MoNi₂Pt (100) (I-4m2), 3.6 Å thick film | PBEsol+DMFT | γ: 19.200 mJ/(mol K²)
Ag₂Mg₂Sr (I4/mmm) | r²SCAN | energy above hull (E_hull): 8 meV/atom | cohesive energy Ec: 2.41 eV per atom | N(EF): 0.55 per eV per atom | unenhanced Sommerfeld coefficient γ: 6.45 mJ/(mol K²) | theoretical density: 4.70 g cm⁻³
Cu₂HgIn₂S₅ (Cm) | r²SCAN | S_vib(50 K): 63 J/(mol K) | S_vib(100 K): 142 J/(mol K) | S_vib(200 K): 269 J/(mol K) | S_vib(298 K): 357 J/(mol K) | S_vib(600 K): 524 J/(mol K) | S_vib(1000 K): 650 J/(mol K)
IrSi₂Zr₂ (Immm) | r²SCAN | energy above hull (E_hull): 34 meV/atom | cohesive energy Ec: 6.65 eV per atom | N(EF): 0.54 per eV per atom | unenhanced Sommerfeld coefficient γ: 6.35 mJ/(mol K²) | theoretical density: 8.56 g cm⁻³ | formation energy with SOC: -1.078 eV per atom
RuY₂Zr (Imm2) | r²SCAN | energy above hull (E_hull): 116 meV/atom | cohesive energy Ec: 5.30 eV per atom | N(EF): 0.83 per eV per atom | unenhanced Sommerfeld coefficient γ: 7.80 mJ/(mol K²) | theoretical density: 6.36 g cm⁻³
CaNi₆Y₁₂ (Im-3) | r²SCAN | energy above hull (E_hull): 54 meV/atom | cohesive energy Ec: 4.37 eV per atom | N(EF): 0.93 per eV per atom | unenhanced Sommerfeld coefficient γ: 41.6 mJ/(mol K²) | theoretical density: 4.93 g cm⁻³
Ca3Ni4P4 (Immm) | r²SCAN | energy above hull (E_hull): 10 meV/atom | cohesive energy Ec: 4.47 eV per atom | N(EF): 0.56 per eV per atom | unenhanced Sommerfeld coefficient γ: 14.4 mJ/(mol K²) | theoretical density: 4.56 g cm⁻³
Cu₂Al₃-based alloy with site fractions of 1/8 Au on the Cu sublattice and 5/12 Zn on the Al sublattice | r²SCAN | volume change vs. the unreacted elements: 4.61 % | heat of formation (ΔH_form): -0.208 eV/atom | decomposition energy (compound minus competing phases): 0.016 eV/atom
MoPdPt (Imm2) | PBEsol+DMFT | γ: 5.439 mJ/(mol K²)
Sr4LaIn5 (P4/mmm) | r²SCAN | energy above hull (E_hull): 25 meV/atom | cohesive energy Ec: 2.87 eV per atom | N(EF): 0.48 per eV per atom | unenhanced Sommerfeld coefficient γ: 11.3 mJ/(mol K²) | theoretical density: 5.37 g cm⁻³
Pb4Re6O19 (I23) | a learned potential, quasi-harmonic to first order, at constant pressure, without any electrons' part, on a structure that the potential relaxed and DFT didn't | molar heat capacity Cp at 300 K using a machine-learning force field: 568 J/(mol K)
Ba₆Bi₂FN (Fm-3m) | r2SCAN+rVV10 | energy above hull (E_hull): 56 meV/atom | cohesive energy Ec: 3.84 eV per atom | N(EF): 0.58 per eV per atom | unenhanced Sommerfeld coefficient γ: 13.6 mJ/(mol K²) | theoretical density: 6.48 g cm⁻³ | formation energy with SOC: -1.415 eV per atom
AgAl:Zn (5 Zn_Ag per 10 Ag sites) | r²SCAN | volume change vs. the unreacted elements: -0.654 % | heat of formation (ΔH_form): -0.00805 eV/atom | decomposition energy (compound minus competing phases): 0.010 eV/atom
Fe₂NiS₄ (Fd-3m) | r²SCAN | energy above hull (E_hull): 67 meV/atom | cohesive energy Ec: 4.16 eV per atom | N(EF): 0.39 per eV per atom | unenhanced Sommerfeld coefficient γ: 6.37 mJ/(mol K²) | theoretical density: 4.75 g cm⁻³
La3In2Sn (P-3m1) | r²SCAN | energy above hull (E_hull): 74 meV/atom | cohesive energy Ec: 4.01 eV per atom | N(EF): 0.45 per eV per atom | unenhanced Sommerfeld coefficient γ: 6.36 mJ/(mol K²) | theoretical density: 6.83 g cm⁻³ | formation energy with SOC: -0.701 eV per atom
Ca₂Rh₃Y₂ (R-3m) | r²SCAN | energy above hull (E_hull): 54 meV/atom | cohesive energy Ec: 4.70 eV per atom | N(EF): 0.44 per eV per atom | unenhanced Sommerfeld coefficient γ: 7.35 mJ/(mol K²) | theoretical density: 5.87 g cm⁻³
ScRhBi2 (P4/nmm) | r²SCAN | energy above hull (E_hull): 136 meV/atom | cohesive energy Ec: 3.97 eV per atom | N(EF): 0.52 per eV per atom | unenhanced Sommerfeld coefficient γ: 4.88 mJ/(mol K²) | theoretical density: 10.19 g cm⁻³ | formation energy with SOC: -0.418 eV per atom
MoNb₈W₂ (C2/m) | r²SCAN | energy above hull (E_hull): 8 meV/atom | cohesive energy Ec: 6.68 eV per atom | N(EF): 0.93 per eV per atom | unenhanced Sommerfeld coefficient γ: 24.1 mJ/(mol K²) | theoretical density: 10.52 g cm⁻³ | formation energy with SOC: -0.034 eV per atom
AsP₃S₂Y₆ (C2/m) | r²SCAN | energy above hull (E_hull): 6 meV/atom | cohesive energy Ec: 5.69 eV per atom | N(EF): 0.25 per eV per atom | unenhanced Sommerfeld coefficient γ: 7.0 mJ/(mol K²) | theoretical density: 4.68 g cm⁻³
AsLa₄SbTe₂ (P2/m) | r2SCAN+rVV10 | energy above hull (E_hull): 11 meV/atom | cohesive energy Ec: 5.28 eV per atom | N(EF): 0.44 per eV per atom | unenhanced Sommerfeld coefficient γ: 8.40 mJ/(mol K²) | theoretical density: 6.34 g cm⁻³ | formation energy with SOC: -1.802 eV per atom
Al₂Ca₃Pd₄ (C2/m) | r²SCAN | energy above hull (E_hull): 36 meV/atom | cohesive energy Ec: 4.10 eV per atom | N(EF): 0.45 per eV per atom | unenhanced Sommerfeld coefficient γ: 9.54 mJ/(mol K²) | theoretical density: 5.21 g cm⁻³
Ga₃RuTb (Pm-3m) | r²SCAN | energy above hull (E_hull): 10 meV/atom | N(EF): 0.34 per eV per atom | unenhanced Sommerfeld coefficient γ: 4.00 mJ/(mol K²) | theoretical density: 8.96 g cm⁻³
Zr2Ni2Sn (Cmmm) | PBEsol+DMFT | γ: 7.480 mJ/(mol K²)
SmAg2In (Fm-3m) | r²SCAN | S_vib(50 K): 38.0 J/(mol K) | S_vib(100 K): 88.8 J/(mol K) | S_vib(200 K): 152.4 J/(mol K) | S_vib(298 K): 191.2 J/(mol K) | S_vib(600 K): 260.0 J/(mol K) | S_vib(1000 K): 311.2 J/(mol K)